Calculated properties

r2SCAN+rVV10 predicts that trigonal WZrSSe3 in P3m1 has a volume of the unit cell of 133.5 Å³ and a number of formula units Z of 1.
HSE06+D3 gives PdPb2 in I4/mcm a volume of the unit cell of 263.8 Å³ and a number of formula units Z of 4.
MACE-MPA-0 (machine-learned potential) predicts that orthorhombic Ti2SiGe in Pmn21 has a volume of the unit cell of 123.0 Å³, a number of formula units Z of 2 and a volume per atom of 15.37 Å³.
HSE12s+SOC predicts that triclinic Ba10N4SeS3 in P1 has a volume of the unit cell of 554.6 Å³, a number of formula units Z of 1 and a volume per atom of 30.81 Å³.
vdW-DF3-opt1 gives monoclinic SrC2 in C2/m a volume of the unit cell (Z = 4) of 224.3 Å³.
DFT-HSE06 predicts that orthorhombic SnSi7 in Pmm2 has a volume of the unit cell of 172.6 Å³ and a number of formula units Z of 1.
PBE0 gives rhombohedral ZnHg2CdTe4 in R3m a volume of the unit cell (hexagonal axes) of 807.4 Å³ and a number of formula units Z of 3.
DFT-r2SCAN gives Ca2YSiO in Pnma a volume of the unit cell of 409.0 Å³ and a number of formula units Z of 4.
DFT-r2SCAN predicts that monoclinic HgCa2O2Br2 in C2/m has a volume of the unit cell (14 atoms) of 298.8 Å³.
DFT-r2SCAN predicts that hexagonal Be2LiKAs2 in P63/mmc has a volume of the unit cell of 226.4 Å³ and a number of atoms in the cell of 12.
DFT-r2SCAN predicts that Co3Sn4 in R-3m has a volume of the unit cell (hexagonal axes) of 386.4 Å³ and a number of atoms in the cell of 21.
SevenNet-0 (machine-learned potential) gives LaCuOTe in P4/nmm a volume of the unit cell (8 atoms) of 165.5 Å³ and a volume per atom of 20.69 Å³.
DFT-PBEsol gives FeCo3Ge in Cmcm a volume of the unit cell of 221.3 Å³ and a number of atoms in the cell of 20.
DFT-PBE predicts that Nb4CN2 in I4/mmm has a volume of the unit cell of 171.4 Å³, a number of formula units Z of 2 and a volume per atom of 12.24 Å³.
PET-OMat-S+D3(BJ) (machine-learned potential) gives GaAlBAs2P in P1 a volume of the unit cell of 223.4 Å³, a number of atoms in the cell of 12 and a volume per atom of 18.62 Å³.
PET-OMat-S (machine-learned potential) gives SnPb4Ge5 in Imm2 a volume of the unit cell of 654.2 Å³ and a number of formula units Z of 2.